Simulation summary

With CHGNet 0.3.0 (machine-learned potential), we obtain for tetragonal SrCaHf$_2$O$_6$ (P4/mmm, no. 123) a cell volume V of 140.1 Å³ and a number of atoms in the cell of 10.
With LDA, we obtain for tetragonal CaVNO$_2$ (I4/mcm, no. 140) a cell volume V (Z = 4) of 204.1 Å³.
Calculations on orthorhombic SmTiO$_2$N (Pmc2$_1$, no. 26) with r²SCANh yield a cell volume V (40 atoms) of 468.4 Å³.
Calculations on cubic BaSi$_2$ (P4$_3$32, no. 212) with r²SCAN yield a cell volume V (Z = 4) of 305.6 Å³.
With GGA-PBEsol, we obtain for trigonal Nb$_4$N$_3$ (P-3m1, no. 164) a cell volume V (7 atoms) of 82.67 Å³ and a volume per atom of 11.81 Å³.
With r²SCAN, we obtain for hexagonal WO$_3$ (P6/mmm, no. 191) a cell volume V (12 atoms) of 179.2 Å³.
Calculations on trigonal ordered In$_{0.25}$Ga$_{0.75}$Te (P3m1, no. 156) with PBE+rVV10L yield a cell volume V of 258.3 Å³ and a number of atoms in the cell of 8.
Calculations on cubic KGeI$_3$ with GGA-PBEsol yield a cell volume V (5 atoms) of 196.4 Å³.
Calculations on La2Ag3Ni (Pmm2) with GGA-PBEsol yield a cell volume V (Z = 1) of 134.8 Å³ and a volume per atom of 22.46 Å³.
Calculations on B2 NiMn (Pm-3m) with LAK yield a cell volume V of 26.52 Å³ and a number of formula units Z of 1.
With r²SCAN, we obtain for tetragonal Ni$_7$SnAs$_2$ (I4/mmm, no. 139) a cell volume V (20 atoms) of 259.0 Å³.
Calculations on orthorhombic Nb$_6$VAl (Cmmm, no. 65) with PET-MAD-S 1.6 (machine-learned potential) yield a cell volume V (16 atoms) of 276.8 Å³.
With PET-MAD-S 1.6+D3(BJ) (machine-learned potential), we obtain for tetragonal K$_2$CaH$_4$ (I4/mmm, no. 139) a cell volume V (14 atoms) of 268.0 Å³.
Calculations on Gd8AgGa7O24 (P-1) with HSE yield a cell volume V (40 atoms) of 459.6 Å³ and a volume per atom of 11.49 Å³.
Calculations on monoclinic HgP$_2$ (P2$_1$/c, no. 14) with r²SCAN yield a cell volume V (24 atoms) of 556.8 Å³.
Calculations on orthorhombic CsScTe$_2$ (Ama2, no. 40) with HSE yield a cell volume V of 828.2 Å³, a number of atoms in the cell of 16 and a volume per atom of 51.76 Å³.
With r²SCAN, we obtain for orthorhombic IrGa$_2$Al (Cmcm, no. 63) a cell volume V of 254.7 Å³ and a number of formula units Z of 4.
Calculations on cubic PtCu (Pm-3m, no. 221) with MEAM (force field) yield a cell volume V (2 atoms) of 25.71 Å³.
With r²SCAN, we obtain for orthorhombic ZnInAsTe (Pmn2$_1$, no. 31) a cell volume V of 228.3 Å³, a number of formula units Z of 2 and a volume per atom of 28.54 Å³.
With GGA-PBEsol, we obtain for tetragonal ordered Sn$_{0.5}$Si$_{0.5}$C (P-4m2, no. 115) a cell volume V (4 atoms) of 51.53 Å³.
Calculations on triclinic C$_9$H$_{16}$B$_9$CoP$_2$ (P-1, no. 2) with r²SCAN+rVV10 yield a cell volume V of 716.3 Å³ and a number of formula units Z of 2.
Calculations on monoclinic Ti$_2$CuAl$_3$ (P2/m, no. 10) with r²SCAN yield a cell volume V of 90.26 Å³ and a number of formula units Z of 1.
With r²SCAN+SOC, we obtain for HfMoW2Si4 (No. 47) a cell volume V of 119.8 Å³ and a number of atoms in the cell of 8.
Calculations on tetragonal Mg$_{11}$Zn$_4$InS$_{16}$ (I-42m, no. 121) with r²SCAN yield a cell volume V of 1428 Å³ and a number of atoms in the cell of 64.
With PET-OMAD-S (machine-learned potential), we obtain for monoclinic Ba$_2$N$_2$Cl (C2/c, no. 15) a cell volume V of 455.8 Å³ and a number of atoms in the cell of 20.
With r²SCAN, we obtain for monoclinic InAl$_4$P$_5$ (Cm, no. 8) a cell volume V of 429.2 Å³ and a number of formula units Z of 2.
With r²SCAN+rVV10, we obtain for orthorhombic CuAg$_3$Mo$_2$Te$_8$ (F222, no. 22) a cell volume V (56 atoms) of 1731 Å³.
Calculations on Bi2O2(SeO3) (Cmc21) with r²SCAN yield a cell volume V (Z = 4) of 493.8 Å³ and a volume per atom of 15.43 Å³.
With MACE-MPA-0 (machine-learned potential), we obtain for Sc2Ag5Al (R-3m) a cell volume V (hexagonal axes) of 443.9 Å³, a number of formula units Z of 3 and a volume per atom of 18.50 Å³.
With HSE, we obtain for cubic Cs$_4$Ta$_3$NbO$_{12}$ (Im-3m, no. 229) a cell volume V of 550.7 Å³ and a number of formula units Z of 2.
With MACE-MPA-0+D3(BJ) (machine-learned potential), we obtain for monoclinic ZrGeSi$_2$O$_8$ (P2/m, no. 10) a cell volume V of 113.9 Å³, a number of atoms in the cell of 12 and a volume per atom of 9.492 Å³.
With GGA-PBEsol, we obtain for trigonal In$_2$AlP$_2$As (P3m1, no. 156) a cell volume V of 147.0 Å³, a number of formula units Z of 1 and a volume per atom of 24.50 Å³.